{"formula": "Y2Ni3ZnSi4", "sg": "P-4m2", "xc": "r2SCAN", "reflectance at a wavelength of 450 nm [%]": 45, "reflectance at a wavelength of 550 nm [%]": 46, "reflectance at a wavelength of 633 nm [%]": 42, "reflectance at a wavelength of 650 nm [%]": 42}
{"formula": "orthorhombic BiSnZr6", "sg": "Amm2", "xc": "r2SCAN", "reflectance at a wavelength of 450 nm [%]": 48, "reflectance at a wavelength of 550 nm [%]": 53, "reflectance at a wavelength of 633 nm [%]": 55, "reflectance at a wavelength of 650 nm [%]": 55}
{"formula": "monoclinic Au3Cu4Mg2", "sg": "C2/m", "xc": "r2SCAN", "reflectance at a wavelength of 450 nm [%]": 49, "reflectance at a wavelength of 550 nm [%]": 68, "reflectance at a wavelength of 633 nm [%]": 82, "reflectance at a wavelength of 650 nm [%]": 84}
{"formula": "tetragonal platinum monosilicide (PtSi)", "sg": "I4/mcm", "xc": "r2SCAN", "reflectance at a wavelength of 450 nm [%]": 42, "reflectance at a wavelength of 550 nm [%]": 34, "reflectance at a wavelength of 633 nm [%]": 27, "reflectance at a wavelength of 650 nm [%]": 26}
{"formula": "hexagonal Ga6Au3Ba2", "sg": "P-62m", "xc": "r2SCAN", "reflectance at a wavelength of 450 nm [%]": 51, "reflectance at a wavelength of 550 nm [%]": 55, "reflectance at a wavelength of 633 nm [%]": 59, "reflectance at a wavelength of 650 nm [%]": 59}
{"formula": "cubic Mg2Sc6O", "sg": "Fm-3m", "xc": "r2SCAN", "reflectance at a wavelength of 450 nm [%]": 40, "reflectance at a wavelength of 550 nm [%]": 50, "reflectance at a wavelength of 633 nm [%]": 61, "reflectance at a wavelength of 650 nm [%]": 61}
{"formula": "cubic ZnCuZrMg", "sg": "F-43m", "xc": "r2SCAN", "reflectance at a wavelength of 450 nm [%]": 54, "reflectance at a wavelength of 550 nm [%]": 49, "reflectance at a wavelength of 633 nm [%]": 52, "reflectance at a wavelength of 650 nm [%]": 54}
{"formula": "orthorhombic CoHfSi2", "sg": "Immm", "xc": "r2SCAN", "reflectance at a wavelength of 450 nm [%]": 47, "reflectance at a wavelength of 550 nm [%]": 48, "reflectance at a wavelength of 633 nm [%]": 45, "reflectance at a wavelength of 650 nm [%]": 44}
{"formula": "orthorhombic ZnZr6Sc", "sg": "Amm2", "xc": "r2SCAN", "reflectance at a wavelength of 450 nm [%]": 58, "reflectance at a wavelength of 550 nm [%]": 58, "reflectance at a wavelength of 633 nm [%]": 59, "reflectance at a wavelength of 650 nm [%]": 59}
{"formula": "tetragonal CuLaSi", "sg": "I41md", "xc": "r2SCAN", "reflectance at a wavelength of 450 nm [%]": 42, "reflectance at a wavelength of 550 nm [%]": 45, "reflectance at a wavelength of 633 nm [%]": 45, "reflectance at a wavelength of 650 nm [%]": 45}
{"formula": "tetragonal CuNiLaGe2", "sg": "P4/nmm", "xc": "r2SCAN", "reflectance at a wavelength of 450 nm [%]": 41, "reflectance at a wavelength of 550 nm [%]": 40, "reflectance at a wavelength of 633 nm [%]": 47, "reflectance at a wavelength of 650 nm [%]": 48}
{"formula": "rhombohedral Hf8C4N", "sg": "R-3m", "xc": "r2SCAN", "reflectance at a wavelength of 450 nm [%]": 38, "reflectance at a wavelength of 550 nm [%]": 48, "reflectance at a wavelength of 633 nm [%]": 46, "reflectance at a wavelength of 650 nm [%]": 46}
{"formula": "orthorhombic SnInLa4N", "sg": "Cmcm", "xc": "r2SCAN", "reflectance at a wavelength of 450 nm [%]": 40, "reflectance at a wavelength of 550 nm [%]": 42, "reflectance at a wavelength of 633 nm [%]": 44, "reflectance at a wavelength of 650 nm [%]": 44}
{"formula": "orthorhombic Sn5CaSr2", "sg": "Cmcm", "xc": "r2SCAN", "reflectance at a wavelength of 450 nm [%]": 57, "reflectance at a wavelength of 550 nm [%]": 60, "reflectance at a wavelength of 633 nm [%]": 56, "reflectance at a wavelength of 650 nm [%]": 56}
{"formula": "RbHg2", "sg": "Imma", "xc": "r2SCAN", "reflectance at a wavelength of 450 nm [%]": 34, "reflectance at a wavelength of 550 nm [%]": 19, "reflectance at a wavelength of 633 nm [%]": 19, "reflectance at a wavelength of 650 nm [%]": 21}
{"formula": "monoclinic BiLa4SeS2", "sg": "P2/m", "xc": "r²SCAN+rVV10", "reflectance at a wavelength of 450 nm [%]": 28, "reflectance at a wavelength of 550 nm [%]": 25, "reflectance at a wavelength of 633 nm [%]": 20, "reflectance at a wavelength of 650 nm [%]": 20}
{"formula": "rhombohedral Hf4CaSe8", "sg": "R-3m", "xc": "r²SCAN+rVV10", "reflectance at a wavelength of 450 nm [%]": 36, "reflectance at a wavelength of 550 nm [%]": 33, "reflectance at a wavelength of 633 nm [%]": 25, "reflectance at a wavelength of 650 nm [%]": 23}
{"formula": "tetragonal Pt2Ti2Sr", "sg": "I4/mmm", "xc": "r2SCAN", "reflectance at a wavelength of 450 nm [%]": 42, "reflectance at a wavelength of 550 nm [%]": 46, "reflectance at a wavelength of 633 nm [%]": 50, "reflectance at a wavelength of 650 nm [%]": 49}
{"formula": "tetragonal AlIn3Pd12", "sg": "P4/mmm", "xc": "r2SCAN", "reflectance at a wavelength of 450 nm [%]": 59, "reflectance at a wavelength of 550 nm [%]": 68, "reflectance at a wavelength of 633 nm [%]": 67, "reflectance at a wavelength of 650 nm [%]": 66}
{"formula": "tetragonal SnNi2Ti2", "sg": "P4/mbm", "xc": "r2SCAN", "reflectance at a wavelength of 450 nm [%]": 56, "reflectance at a wavelength of 550 nm [%]": 56, "reflectance at a wavelength of 633 nm [%]": 59, "reflectance at a wavelength of 650 nm [%]": 59}
{"formula": "cubic GaCo7", "sg": "Fm-3m", "xc": "r2SCAN", "reflectance at a wavelength of 450 nm [%]": 55, "reflectance at a wavelength of 550 nm [%]": 58, "reflectance at a wavelength of 633 nm [%]": 66, "reflectance at a wavelength of 650 nm [%]": 67}
{"formula": "tetragonal Ru2NiTi3", "sg": "P4/mmm", "xc": "r2SCAN", "reflectance at a wavelength of 450 nm [%]": 55, "reflectance at a wavelength of 550 nm [%]": 53, "reflectance at a wavelength of 633 nm [%]": 54, "reflectance at a wavelength of 650 nm [%]": 54}
{"formula": "monoclinic Au4Ag2Ba3", "sg": "C2/m", "xc": "r2SCAN", "reflectance at a wavelength of 450 nm [%]": 40, "reflectance at a wavelength of 550 nm [%]": 50, "reflectance at a wavelength of 633 nm [%]": 51, "reflectance at a wavelength of 650 nm [%]": 51}
{"formula": "Sc2Cu3", "sg": "Cmce", "xc": "r2SCAN", "reflectance at a wavelength of 450 nm [%]": 43, "reflectance at a wavelength of 550 nm [%]": 53, "reflectance at a wavelength of 633 nm [%]": 63, "reflectance at a wavelength of 650 nm [%]": 64}